Simulation summary

At the GGA-PBEsol level, PdBa2Se (#166) shows a lowest optical phonon at the zone centre (negative if imaginary) of 67.48 cm⁻¹. At the r²SCAN level, Ti2Ge2N5 (#164) shows a logarithmic mean energy of the phonons that couple in r2SCAN of 30.5 meV, a London penetration depth without defects in r2SCAN of 87 nm, a coherence length without defects in r2SCAN of 65 nm, a spread of the superconducting gap over the Fermi surface in r2SCAN of 23 % and a product of λ and the phonons' mean square energy in r2SCAN of 958 meV². According to r²SCAN, AuV2Ti (#40) has a density of 9.47 g/cm³. According to r²SCAN, Mg2Pd5Au (Pbam) has an interband ε2 (3 eV) of 11 and an interband ε2 (5 eV) of 4.6.